Simulation summary

Compound; Symmetry; System; Theory; Remark; Result
CuAlCl4 (cuprous tetrachloroaluminate); No. 33; calculated at 300 K; r2SCAN+rVV10; -; "lattice thermal conductivity 0.53 W/(m K); κL (isotopically pure) 0.53 W/(m K); lattice thermal conductivity of a polycrystal with 100 nm grains 0.46 W/(m K); lattice thermal diffusivity (D_lat) 0.33 mm²/s; constant-volume heat capacity 1.59 MJ/(m³ K); anharmonic linewidth/frequency (heat-capacity-weighted, %) 7.2"
SrCaO2; I41/amd; at 300 K; r²SCAN; -; "lattice thermal conductivity 7.3 W/(m K); κL (isotopically pure) 7.3 W/(m K); lattice thermal conductivity of a polycrystal with 100 nm grains 3.9 W/(m K); lattice thermal diffusivity (D_lat) 3.1 mm²/s; constant-volume heat capacity 2.34 MJ/(m³ K); anharmonic linewidth/frequency (heat-capacity-weighted, %) 3.2"
YP5O14 (yttrium ultraphosphate); No. 15; calculated at 300 K; r²SCAN; -; "lattice thermal conductivity 1.6 W/(m K); κL (isotopically pure) 1.6 W/(m K); lattice thermal conductivity of a polycrystal with 100 nm grains 1.4 W/(m K); lattice thermal diffusivity (D_lat) 0.82 mm²/s; constant-volume heat capacity 1.99 MJ/(m³ K); anharmonic linewidth/frequency (heat-capacity-weighted, %) 2.9"
RhSi2O(PO4)3; No. 150; calculated at 600 K; r²SCAN; -; κph ∥ c 1.8 W/(m K)
CdCl2 (cadmium dichloride); No. 166; calculated at 300 K; r2SCAN+rVV10; -; "lattice thermal conductivity 2.7 W/(m K); κL (isotopically pure) 2.7 W/(m K); lattice thermal conductivity of a polycrystal with 100 nm grains 2.0 W/(m K); lattice thermal diffusivity (D_lat) 1.7 mm²/s; constant-volume heat capacity 1.60 MJ/(m³ K); anharmonic linewidth/frequency (heat-capacity-weighted, %) 4.6"
RbNdW2O8; No. 15; calculated at 300 K; r²SCAN; -; "lattice thermal conductivity 2.8 W/(m K); κL (isotopically pure) 2.8 W/(m K); lattice thermal conductivity of a polycrystal with 100 nm grains 2.2 W/(m K); lattice thermal diffusivity (D_lat) 1.3 mm²/s; constant-volume heat capacity 2.24 MJ/(m³ K); anharmonic linewidth/frequency (heat-capacity-weighted, %) 1.8"
KInTe2; No. 140; calculated at 300 K; r2SCAN+rVV10; -; "lattice thermal conductivity 1.8 W/(m K); κL (isotopically pure) 1.8 W/(m K); lattice thermal conductivity of a polycrystal with 100 nm grains 1.2 W/(m K); lattice thermal diffusivity (D_lat) 1.5 mm²/s; constant-volume heat capacity 1.19 MJ/(m³ K); anharmonic linewidth/frequency (heat-capacity-weighted, %) 2.4"
alpha-OsP4; P21/c; at 600 K; r²SCAN; -; "lattice thermal conductivity 9.5 W/(m K); κL (isotopically pure) 9.6 W/(m K); lattice thermal conductivity of a polycrystal with 100 nm grains 5.5 W/(m K); lattice thermal diffusivity (D_lat) 3.8 mm²/s; constant-volume heat capacity 2.52 MJ/(m³ K); anharmonic linewidth/frequency (heat-capacity-weighted, %) 1.2"
trigonal Fe3B7O13Cl boracite; -; calculated at 600 K; r2SCAN+U; -; "κ_lat (a axis) 5.0 W/(m K); κL,b 5.0 W/(m K); κph ∥ c 5.7 W/(m K)"
LaLuO3; R-3; at 600 K; r²SCAN; -; "κ_lat (a axis) 3.4 W/(m K); κL,b 3.4 W/(m K); κph ∥ c 2.8 W/(m K)"
Al2CrS4; No. 82; calculated at 300 K; r²SCAN; -; "κ_lat (a axis) 6.7 W/(m K); κL,b 6.7 W/(m K); κph ∥ c 6.5 W/(m K)"
trirutile cobalt(II) antimonate; -; calculated at 600 K; r2SCAN+U; -; "κ_lat (a axis) 11 W/(m K); κL,b 11 W/(m K); κph ∥ c 14 W/(m K)"
Sr2Fe3O3S2; No. 55; calculated at 300 K; r²SCAN; -; "lattice thermal conductivity 1.6 W/(m K); κL (isotopically pure) 1.6 W/(m K); lattice thermal conductivity of a polycrystal with 100 nm grains 1.4 W/(m K); lattice thermal diffusivity (D_lat) 0.64 mm²/s; constant-volume heat capacity 2.47 MJ/(m³ K); anharmonic linewidth/frequency (heat-capacity-weighted, %) 6.0"
MoAl4; Cm; at 600 K; r²SCAN; "metallic, and in good metals electrons carry most of the heat; the lattice part leaves out scattering by electrons, so may be too high"; "lattice thermal conductivity 2.3 W/(m K); κL (isotopically pure) 2.3 W/(m K); lattice thermal conductivity of a polycrystal with 100 nm grains 2.0 W/(m K); lattice thermal diffusivity (D_lat) 0.92 mm²/s; constant-volume heat capacity 2.53 MJ/(m³ K); anharmonic linewidth/frequency (heat-capacity-weighted, %) 3.3"
Ba3TiSn2O9; No. 164; calculated at 600 K; r²SCAN; -; "lattice thermal conductivity 3.5 W/(m K); κL (isotopically pure) 3.5 W/(m K); lattice thermal conductivity of a polycrystal with 100 nm grains 2.8 W/(m K); lattice thermal diffusivity (D_lat) 1.2 mm²/s; constant-volume heat capacity 2.87 MJ/(m³ K); anharmonic linewidth/frequency (heat-capacity-weighted, %) 5.3"